Crystal & Symmetry & Theory & Fermi-level density of states [per eV per atom] \\
\hline
tetragonal SnIn8Mg5 & I-4 & DFT (r2SCAN) & 0.36 \\
hexagonal Ga3ZnMg3Ge2 & P-62m & DFT (r2SCAN) & 0.29 \\
orthorhombic Mo12Ge3Si & Pmmm & DFT (r2SCAN) & 0.47 \\
monoclinic GaSc4AsTe2 & P2/m & DFT (r2SCAN) & 0.27 \\
monoclinic TaTi3N & C2/m & DFT (r2SCAN) & 0.62 \\
rhombohedral Co12CaB6 & R-3m & DFT (r2SCAN) & 0.55 \\
rhombohedral Ru2Ba6ON6 & R-3 & DFT (r2SCAN) & 0.33 \\
V5Ru4Pt & P4/mmm & DFT (r2SCAN) & 0.86 \\
orthorhombic Zn3Cu9Ca2 & C222 & DFT (r2SCAN) & 0.36 \\
tetragonal PbCo13La6 & I4/mcm & DFT (r2SCAN) & 0.63 \\
tetragonal Sn5SbSe4 & I4/m & r2SCAN+rVV10 & 0.31 \\
hexagonal Zn3Ag2Ba & P6/mmm & DFT (r2SCAN) & 0.48 \\
monoclinic Ga2Pt4U3 & C2/m & DFT (r2SCAN) & 0.67 \\
orthorhombic Pd3Rh3V2 & Pmmm & DFT (r2SCAN) & 0.93 \\
monoclinic HgLa2C2 & C2/c & DFT (r2SCAN) & 0.34 \\
monoclinic AgRuLa4 & C2/c & DFT (r2SCAN) & 1.04 \\
Ba2Ag4In3Ga & P-4m2 & DFT (r2SCAN) & 0.64 \\
monoclinic Zr2HfSc8 & C2/m & DFT (r2SCAN) & 1.32 \\
monoclinic NbTe3 & P21/m & r2SCAN+rVV10 & 0.35 \\
hexagonal FeHf6Te2 & P-62m & DFT (r2SCAN) & 0.50 \\
Li2CaSi & Pmmn & DFT (r2SCAN) & 0.11 \\
trigonal Ti8C3Sb2N3 & P-3m1 & DFT (r2SCAN) & 0.52 \\
Sr2ScRh4As3 & P-4m2 & DFT (r2SCAN) & 0.39 \\
ZrCr3Ge2 & P63/mmc & DFT (r2SCAN) & 0.41 \\